MgGaSnS4 (Imma, orthorhombic)
functional: r2SCAN meta-GGA
real permittivity ε′ at 633 nm: 6.4
ε2 at 633 nm: 0.98

KAgBaCl4 (P21/m, monoclinic)
functional: r2SCAN+rVV10
main component Vzz of the EFG tensor at K: 0.84 ×10²¹ V/m²
asymmetry parameter of the electric field gradient at K: 0.38
magnitude of e²qQ/h at the K site: 1.23 MHz
maximum potassium nuclear quadrupole resonance (NQR) frequency: 0.627 MHz
main component Vzz of the EFG tensor at Ag: -5.96 ×10²¹ V/m²
asymmetry parameter of the electric field gradient at Ag: 0.35

RbPH (P1, triclinic)
functional: r2SCAN+rVV10 shifted to the HSE06 gap
refractive index n (λ → ∞): 1.86
high-frequency dielectric constant ε∞: 3.46
index of refraction n for 589 nm light: 1.95
optical anisotropy Δn in the long-wavelength limit: 0.195
birefringence at 589 nm: 0.248
Abbe number Vd: 10

ordered In0.5Ga0.5P0.25As0.75 (P3m1, trigonal), pressurized to 2 GPa
functional: r2SCAN meta-GGA
average volume per atom: 24.2 Å³ per atom

LaPt3In2 (Pnma, orthorhombic)
functional: r2SCAN meta-GGA
main component Vzz of the EFG tensor at La: 6.51 ×10²¹ V/m²
asymmetry parameter of the electric field gradient at La: 0.28
magnitude of e²qQ/h at the La site: 32.4 MHz
maximum lanthanum nuclear quadrupole resonance (NQR) frequency: 6.89 MHz

Cu4ZnS3 (C2, monoclinic)
functional: r2SCAN meta-GGA
average volume per atom: 16.0 Å³ per atom

C15H13NO4 (P-1)
functional: r2SCAN+rVV10
splitting of the top two valence bands: 0.01 eV

ZrIBr2 (Amm2), S substituting for Br (site 1 of 3), 1 in 16
functional: HSE06+D3(BJ)
remark: doubtful: it includes the strain energy of another functional's geometry
substitution energy: 0.19 eV

A15 V3Al, neutral vacant vanadium site (Va_V), V-rich conditions
functional: r2SCAN meta-GGA
formation energy before geometry optimization: 2.62 eV
Δμ_tot: 3.2 Bohr magnetons

Sr2H2O2ClBr (P3m1)
functional: GGA-PBEsol
electron effective mass m*: 0.37 m_0

Os(0001) on β-gallia-type Ga2O3(010)
functional: r2SCAN+rVV10
remark: this method failed a lab check: a work of adhesion's change between two substrates
work of interfacial separation per unit area: 2.54 J/m2
work of adhesion (capped at twice the metal surface energy): 2.54 J/m2
angle of contact: 108 °

AgLaOS(001) [P4/nmm]/BaCu2S2(100) [Pnma] interface
functional: r2SCAN+rVV10
interface separation energy: 1.56 J/m2
shortest interatomic distance across the interface: 2.17 Å
interface dipole: -1.03 eV

K2AsP2 (Fmmm)
functional: r2SCAN+rVV10
main component Vzz of the EFG tensor at As: -19.0 ×10²¹ V/m²
asymmetry parameter of the electric field gradient at As: 0.66
magnitude of e²qQ/h at the As site: 143 MHz
maximum arsenic nuclear quadrupole resonance (NQR) frequency: 76.6 MHz
main component Vzz of the EFG tensor at P: -7.02 ×10²¹ V/m²
asymmetry parameter of the electric field gradient at P: 0.94

NiSiSe3 (C2/m, monoclinic)
functional: r2SCAN+rVV10
G-modulus: 14.1 GPa
Young modulus: 36.0 GPa
transverse contraction ratio: 0.27
theoretical density: 4.73 g/cm³
bulk modulus of elasticity: 19.9 GPa
universal anisotropy index A^U: 6.5

Bi2CdO6 (P321)
functional: r2SCAN meta-GGA
main component Vzz of the EFG tensor at Cd: 1.90 ×10²¹ V/m²
asymmetry parameter of the electric field gradient at Cd: 0.63

PdFe8Pt (Cmmm, orthorhombic)
functional: GGA-PBEsol
density of states N(E) averaged over approximately EF ± 0.2 eV: 0.918 states/eV per atom
spin polarization near EF: -4.98 %
largest local spin magnetic moment μ_spin: 2.640 Bohr magnetons

YSbSe3 (P21/m, monoclinic), calculated at 600 K
functional: r2SCAN+rVV10
ω at 50% κph accumulation: 31 cm-1
ω at 90% κph accumulation: 89 cm-1

C18H18Br2N2 (P21/c, monoclinic), oxygen at the nitrogen position (ON), host decomposition products as atomic reservoirs
functional: r2SCAN+rVV10 with HSE06 band edges
ΔHf (EF = E_VBM + Eg/2): 0.29 eV

SnGeSi (P3m1, trigonal), ε_biax = +1% in the (0001) plane
functional: GGA-PBEsol
lowest Γ-point phonon frequency excluding acoustic modes (imaginary reported as negative): 43.43 cm-1

AlP/AlAs0.9375P0.0625 heterostructure (substrate: AlAs0.9375P0.0625(001))
functional: HSE06 + SOC
band offset CBM(AlAs0.9375P0.0625) − CBM(AlP): 0.426 eV
band offset VBM(AlP) − VBM(AlAs0.9375P0.0625): -0.320 eV
calculated energy gap of AlP: 1.882 eV
calculated energy gap of AlAs0.9375P0.0625: 1.988 eV

Ba3B2N4 (P212121, orthorhombic)
functional: r2SCAN meta-GGA
m*h,b: 4.6 m_0
hole effective mass along the a axis: 5.2 m_0
hole effective mass along the c axis: 20 m_0

Rh2Al9 (P21/c, monoclinic), calculated at 300 K
functional: r2SCAN meta-GGA
remark: metallic, and in good metals electrons carry most of the heat; the lattice part leaves out scattering by electrons, so may be too high
κph ∥ a: 2.5 W/mK
lattice contribution to the b-axis thermal conductivity: 2.4 W/mK
lattice thermal conductivity along the c axis: 2.5 W/mK

Pd, vanadium at a substitutional site, substitution level 1/27
functional: r2SCAN+SOC
density of states N(E) averaged over approximately EF ± 0.4 eV: 1.449 states/eV per atom

Bi(0001) on AlF3(10−10) (rhombohedral trifluoride structure)
functional: r2SCAN+rVV10
remark: this method failed a lab check: a work of adhesion's change between two substrates
work of interfacial separation per unit area: 0.150 J/m2
work of adhesion (capped at twice the metal surface energy): 0.155 J/m2
angle of contact: 120 °

Ca3Pd9B2Sn (P-3m1, trigonal), sodium at the calcium position (NaCa) (12-fold site), substitution level 1/6
functional: GGA-PBEsol
substitution energy: 1.81 eV

NaNd2OsO6 (P21/c, monoclinic)
functional: r2SCAN meta-GGA
rms vibrational amplitude of sodium along a single axis at T = 0 K: 0.055 Å
rms vibrational amplitude of neodymium along a single axis at T = 0 K: 0.033 Å
rms vibrational amplitude of osmium along a single axis at T = 0 K: 0.026 Å
rms vibrational amplitude of oxygen along a single axis at T = 0 K: 0.057 Å

Sr4MgZnSb4 (Cm), -1.5% biaxial strain in the (001) plane
functional: PET-OMAD-S (machine-learned potential)
E_strain: 3.106 meV/atom
direction-averaged in-plane stress σip (positive for tension): -1.078 GPa

Rb2K2ZnP2 (R-3m)
functional: r2SCAN+rVV10 shifted to the HSE06 gap
refractive index n (λ → ∞): 2.20
high-frequency dielectric constant ε∞: 4.82
index of refraction n for 589 nm light: 2.55
optical anisotropy Δn in the long-wavelength limit: 0.442
birefringence at 589 nm: 0.719
direct absorption edge (α = 1 μm⁻¹): 2.40 eV

Rb2TaBr6 (Fm-3m, cubic)
functional: r2SCAN+rVV10
DOS effective mass md* of the conduction band: 1.7 m_0
effective density of states in the conduction band at 300 K: 5.7e+19 per cm³
ΔE to next CB (same spin): 0.00 eV
exchange splitting between the conduction band minima of the two spin channels: 0.43 eV
effective mass of holes: 3.2 m_0
hole density-of-states effective mass: 5.6 m_0

Sn2O3 (C2/m, monoclinic)
functional: r2SCAN and r2SCAN+rVV10
εs: 10.5

GeSe (R3m, rhombohedral), (11-20) face
functional: r2SCAN meta-GGA
γ_surf: 0.28 J/m2

Co2Ni3Cu (P-3m1)
functional: r2SCAN meta-GGA
occupation n_3d per Co atom: 7.7
EF-referenced center of mass of the occupied Co 3d partial DOS: -2.96 eV
occupation n_3d per Ni atom: 8.8
EF-referenced center of mass of the occupied Ni 3d partial DOS: -2.18 eV
occupation n_3d per Cu atom: 9.7
EF-referenced center of mass of the occupied Cu 3d partial DOS: -3.28 eV